crystal & symmetry & method & remark & bulk over shear modulus & longitudinal sound speed [km/s] & transverse sound speed [km/s] & mean sound speed [km/s] & Debye temperature [K] & minimum lattice thermal conductivity [W/(m K)] & lab value \\
\hline
La₃Pt₄Al₇ & C2/m & r2SCAN meta-GGA & metallic, and in good metals electrons carry most of the heat & 2.58 & 4.39 & 2.22 & 2.48 & 274 & 0.67 & - \\
Cu3Zn2 & Fdd2 & r2SCAN meta-GGA & metallic, and in good metals electrons carry most of the heat & 2.79 & 4.85 & 2.39 & 2.68 & 346 & 1.0 & - \\
Ge₁₉P₄Br₄ & P4̄3n & r2SCAN meta-GGA & - & 1.30 & 5.38 & 3.32 & 3.66 & 394 & 0.87 & - \\
orthoenstatite-type MgGeO₃ & - & r2SCAN meta-GGA & - & 1.80 & 6.94 & 3.92 & 4.36 & 579 & 1.6 & MgGeO3 (ilmenite structure, R-3): longitudinal speed of sound 7.97 km/s (polycrystal), transverse speed of sound 4.21 km/s (polycrystal) \\
ScMnCo₂C & P4/mmm & r2SCAN meta-GGA & metallic, and in good metals electrons carry most of the heat & 1.69 & 6.06 & 3.49 & 3.88 & 508 & 1.4 & - \\
Ca₂Ni₃CuAs₄ & P4̄m2 & r2SCAN meta-GGA & metallic, and in good metals electrons carry most of the heat & 2.39 & 5.11 & 2.65 & 2.96 & 346 & 0.89 & - \\
SrInF₅ & C2/c & r2SCAN meta-GGA & - & 2.38 & 5.16 & 2.68 & 2.99 & 382 & 1.1 & - \\
La₂Rh₃Sn₅ & Ibam & r2SCAN meta-GGA & metallic, and in good metals electrons carry most of the heat & 2.73 & 4.22 & 2.09 & 2.35 & 247 & 0.58 & - \\